Computed values

Crystal & Symmetry & Method & Result \\
\hline
monoclinic AsCd2NZn & P21/m & PET-MAD-S 1.6 (machine-learned potential) & unit cell volume 177.4 Å³; number of atoms in the cell 10 \\
tetragonal Hf2NbO8Ti & I-42m & DFT-PBEsol & unit cell volume (24 atoms) 254.3 Å³ \\
trigonal Al3As5Ga3Sb & P3m1 & PET-OMat-S (machine-learned potential) & unit cell volume 297.0 Å³; number of atoms in the cell 12 \\
monoclinic NO2ScSi & C2/m & DFT-r2SCAN & unit cell volume (20 atoms) 214.0 Å³ \\